Computed values

crystal  space group  system  functional  remark  theoretical band gap [eV]  measured
Dy4GaSbS9  Aea2  -  DFT (PBEsol)  4f levels left out  2.09  band gap 2.58 eV (orthorhombic)
AuBi  P63/mmc  (10-10) surface, 7.9 Å film  hybrid DFT (HSE06)  -  0.00  -
monoclinic As2CoO7Sr  P21/c, #14  -  r2SCAN+U  -  3.31  -
Al2O7Si2  -  slab model of the (010) surface, ca. 12 Å thick, in the ordered crystal's own setting, outermost Al sites occupied by Sc  hybrid DFT (HSE06)  -  5.43  -
monoclinic SSe2Zr2  C2/c, #15  -  hybrid DFT (HSE06)  -  0.00  -
Ba6CoSc2Ta3O18  P-6m2  -  hybrid DFT (HSE06)  -  3.43  -
Mg2TcO4  Imm2  -  hybrid DFT (HSE06)  -  3.14  -
HgBeSe2  I-42d  -  DD-r2SCANH with spin-orbit coupling  -  1.95  -
triclinic C4H7N8NaO3  P-1, #2  -  hybrid DFT (HSE06)  -  4.62  -
rhombohedral O12Sc6Te  R-3, #148  -  DFT (r2SCAN)  -  4.31  -
tetragonal Ga4Na  I4/mmm, #139  -  hybrid DFT (HSE06)  -  0.00  -
tetragonal Mg4Sc  I4/mmm, #139  -  DFT (r2SCAN)  -  0.00  -
orthorhombic Au4Cu4Pd3  Immm, #71  -  hybrid DFT (HSE06)  -  0.00  -
orthorhombic AgCsTe3Zr  Cmcm, #63  -  hybrid DFT (HSE06)  -  0.25  -
triclinic Al3BCa4CrO14Si  P1, #1  -  r2SCAN+U  -  2.29  -
trigonal Mo3S3Se2Te  P3m1, #156  -  r2SCAN+D3(BJ)  -  0.00  -
orthorhombic Ag2Pd3Sr8  Cmmm, #65  -  DFT (r2SCAN)  -  0.00  -
NaICl3  C2/m  -  hybrid DFT (HSE06)  -  1.91  -
orthorhombic Cu14MnSi  Amm2, #38  -  DFT (r2SCAN)  -  0.00  -
tetragonal Ag20Bi3F32Ru  I-4, #82  -  hybrid DFT (HSE06)  -  3.11  -
Fr2SnCl4  I4/mmm  -  HISS  -  2.35  -
SrScInBr6  P-31c  -  hybrid DFT (HSE06)  -  3.01  -
tetragonal AuNb7  P4/mmm, #123  at 8 GPa  r2SCAN+SOC  -  0.00  -
SrCaTe2  R-3m  -  DFT (r2SCAN)  -  2.05  -
monoclinic O7Sb2Zn2  C2/c, #15  -  hybrid DFT (HSE06)  -  3.41  -
monoclinic As2BiLa6P3  C2/m, #12  -  BEEF-vdW  -  0.00  -
Cu6Zn3As4S12  P1  -  hybrid DFT (HSE06)  -  1.73  -
rhombohedral Ca3GeSe4  R-3m, #166  -  hybrid DFT (HSE06)  -  2.27  -
Sc2OBr3  C2/m  -  hybrid DFT (HSE06)  -  1.05  -
tetragonal GeSi5W3  I4mm, #107  (110) surface, 9.1 Å thick film  HISS  -  0.00  -
orthorhombic Mg2S4Sn  Cmmm, #65  -  hybrid DFT (HSE06)  -  2.18  Mg2S4Sn (orthorhombic, Pnma): band gap 2.05 eV (approximate)
Zn2MoO4(TeO3)  P21  -  hybrid DFT (HSE06)  -  4.80  -